Crystal	Symmetry	Theory	Remark	Shortest nearest-neighbor distance [Å]
NiWO4	P2/c	GGA-PBEsol	not the ground state	1.814